Task: estimate the r²SCAN result for CaIrGaSn in C2/m, No. 12.
Answer: small-sphere absorption in water over the 400–700 nm range 19 μm²/μm³ and small-sphere absorption in water over the 700–1350 nm range 6.4 μm²/μm³

Q: What does r²SCAN give for CuZn2Ga in Cmcm?
A: The small-sphere absorption in water over the 400–700 nm range is 6.7 μm²/μm³ and the small-sphere absorption in water over the 700–1350 nm range is 3.4 μm²/μm³.

Task: estimate the r²SCAN result for La<sub>3</sub>NiCu<sub>3</sub> in Imm2, No. 44.
Answer: small-sphere absorption in water over the 400–700 nm range 22 μm²/μm³ and small-sphere absorption in water over the 700–1350 nm range 5.0 μm²/μm³

Q: What does r²SCAN give for Sc<sub>2</sub>CS in R-3m, No. 166?
A: The small-sphere absorption in water over the 400–700 nm range is 11 μm²/μm³ and the small-sphere absorption in water over the 700–1350 nm range is 2.9 μm²/μm³.

Q: What does r²SCAN give for Pt<sub>2</sub>AuGa<sub>2</sub> in P4/mbm, No. 127?
A: The small-sphere absorption in water over the 400–700 nm range is 14 μm²/μm³ and the small-sphere absorption in water over the 700–1350 nm range is 5.3 μm²/μm³.

Q: What does r²SCAN give for Sm2Mn3Cu9P7 in P-6?
A: The small-sphere absorption in water over the 400–700 nm range is 12 μm²/μm³ and the small-sphere absorption in water over the 700–1350 nm range is 3.3 μm²/μm³.

Task: estimate the r²SCAN result for ScPt<sub>6</sub>Zn<sub>5</sub> in Cmmm, No. 65.
Answer: small-sphere absorption in water over the 400–700 nm range 16 μm²/μm³ and small-sphere absorption in water over the 700–1350 nm range 5.4 μm²/μm³

Task: estimate the r²SCAN result for Hf5Ge3N in P63/mcm.
Answer: small-sphere absorption in water over the 400–700 nm range 11 μm²/μm³ and small-sphere absorption in water over the 700–1350 nm range 5.8 μm²/μm³

Task: estimate the r²SCAN result for Mg<sub>8</sub>Pt<sub>2</sub>In in C2/m, No. 12.
Answer: small-sphere absorption in water over the 400–700 nm range 13 μm²/μm³ and small-sphere absorption in water over the 700–1350 nm range 2.7 μm²/μm³

Q: What does r²SCAN give for HfRh<sub>4</sub> in I4/m, No. 87?
A: The small-sphere absorption in water over the 400–700 nm range is 8.0 μm²/μm³ and the small-sphere absorption in water over the 700–1350 nm range is 2.4 μm²/μm³.

Task: estimate the r²SCAN result for U<sub>2</sub>OsAl<sub>3</sub> in P6<sub>3</sub>/mmc, No. 194.
Answer: small-sphere absorption in water over the 400–700 nm range 11 μm²/μm³ and small-sphere absorption in water over the 700–1350 nm range 3.2 μm²/μm³

Q: What does r²SCAN give for Hf<sub>5</sub>TaRu<sub>4</sub> in P4/mmm, No. 123?
A: The small-sphere absorption in water over the 400–700 nm range is 13 μm²/μm³ and the small-sphere absorption in water over the 700–1350 nm range is 4.7 μm²/μm³.

Task: estimate the r²SCAN result for Ba<sub>3</sub>Cu<sub>2</sub>In<sub>9</sub> in Immm, No. 71.
Answer: small-sphere absorption in water over the 400–700 nm range 15 μm²/μm³ and small-sphere absorption in water over the 700–1350 nm range 4.6 μm²/μm³

Q: What does r²SCAN give for Ca<sub>4</sub>Pt<sub>7</sub>Ge<sub>6</sub> in Im-3m, No. 229?
A: The small-sphere absorption in water over the 400–700 nm range is 20 μm²/μm³ and the small-sphere absorption in water over the 700–1350 nm range is 5.3 μm²/μm³.

Task: estimate the r²SCAN result for β-gold monoselenide.
Answer: small-sphere absorption in water over the 400–700 nm range 8.0 μm²/μm³ and small-sphere absorption in water over the 700–1350 nm range 2.6 μm²/μm³

Task: estimate the r²SCAN result for CaCoPt<sub>2</sub>Si<sub>2</sub> in Cmmm, No. 65.
Answer: small-sphere absorption in water over the 400–700 nm range 20 μm²/μm³ and small-sphere absorption in water over the 700–1350 nm range 5.0 μm²/μm³

Q: What does r²SCAN give for LaCuAl<sub>4</sub>Ge<sub>2</sub> in R-3m, No. 166?
A: The small-sphere absorption in water over the 400–700 nm range is 9.9 μm²/μm³ and the small-sphere absorption in water over the 700–1350 nm range is 4.1 μm²/μm³.

Task: estimate the r²SCAN result for Mg<sub>2</sub>Ni<sub>3</sub>P in R-3m, No. 166.
Answer: small-sphere absorption in water over the 400–700 nm range 19 μm²/μm³ and small-sphere absorption in water over the 700–1350 nm range 4.6 μm²/μm³

Q: What does r²SCAN give for CaMgIr in P-62m?
A: The small-sphere absorption in water over the 400–700 nm range is 18 μm²/μm³ and the small-sphere absorption in water over the 700–1350 nm range is 4.8 μm²/μm³.

Task: estimate the r²SCAN result for Sr<sub>2</sub>PtSn<sub>3</sub> in Fmmm, No. 69.
Answer: small-sphere absorption in water over the 400–700 nm range 15 μm²/μm³ and small-sphere absorption in water over the 700–1350 nm range 6.5 μm²/μm³

Task: estimate the r²SCAN result for Pd<sub>8</sub>GeP<sub>2</sub> in C2/m, No. 12.
Answer: small-sphere absorption in water over the 400–700 nm range 18 μm²/μm³ and small-sphere absorption in water over the 700–1350 nm range 5.8 μm²/μm³

Task: estimate the r²SCAN result for La<sub>3</sub>Zn<sub>4</sub>In<sub>7</sub> in C2/m, No. 12.
Answer: small-sphere absorption in water over the 400–700 nm range 13 μm²/μm³ and small-sphere absorption in water over the 700–1350 nm range 4.1 μm²/μm³

Q: What does r²SCAN+rVV10 give for La<sub>6</sub>As<sub>3</sub>P<sub>2</sub>O in C2/m, No. 12?
A: The small-sphere absorption in water over the 400–700 nm range is 11 μm²/μm³ and the small-sphere absorption in water over the 700–1350 nm range is 3.5 μm²/μm³.

Task: estimate the r²SCAN+rVV10 result for Ca<sub>3</sub>Rh<sub>2</sub>Bi<sub>3</sub> in Cmcm, No. 63.
Answer: small-sphere absorption in water over the 400–700 nm range 19 μm²/μm³ and small-sphere absorption in water over the 700–1350 nm range 7.8 μm²/μm³

Q: What does r²SCAN give for Co2Al3Si in Fd-3m?
A: The small-sphere absorption in water over the 400–700 nm range is 14 μm²/μm³ and the small-sphere absorption in water over the 700–1350 nm range is 4.7 μm²/μm³.

Q: What does r²SCAN give for FePd<sub>2</sub>Pt in P4/mmm, No. 123?
A: The small-sphere absorption in water over the 400–700 nm range is 11 μm²/μm³ and the small-sphere absorption in water over the 700–1350 nm range is 3.5 μm²/μm³.

Task: estimate the r²SCAN result for NbCu<sub>2</sub> in P6/mmm, No. 191.
Answer: small-sphere absorption in water over the 400–700 nm range 12 μm²/μm³ and small-sphere absorption in water over the 700–1350 nm range 2.8 μm²/μm³

Task: estimate the r²SCAN result for Cu<sub>3</sub>Ag in I4/mmm, No. 139.
Answer: small-sphere absorption in water over the 400–700 nm range 31 μm²/μm³ and small-sphere absorption in water over the 700–1350 nm range 0.71 μm²/μm³

Task: estimate the r²SCAN result for LaYAg2Sn2 in P3m1.
Answer: small-sphere absorption in water over the 400–700 nm range 15 μm²/μm³ and small-sphere absorption in water over the 700–1350 nm range 2.6 μm²/μm³

Q: What does r²SCAN give for La<sub>6</sub>RuRhIn<sub>2</sub> in R-3, No. 148?
A: The small-sphere absorption in water over the 400–700 nm range is 19 μm²/μm³ and the small-sphere absorption in water over the 700–1350 nm range is 5.1 μm²/μm³.

Q: What does r²SCAN give for Sc<sub>4</sub>InGeN<sub>2</sub> in P-6m2, No. 187?
A: The small-sphere absorption in water over the 400–700 nm range is 21 μm²/μm³ and the small-sphere absorption in water over the 700–1350 nm range is 4.8 μm²/μm³.

Task: estimate the r²SCAN result for V<sub>2</sub>CSb in R-3m, No. 166.
Answer: small-sphere absorption in water over the 400–700 nm range 16 μm²/μm³ and small-sphere absorption in water over the 700–1350 nm range 3.6 μm²/μm³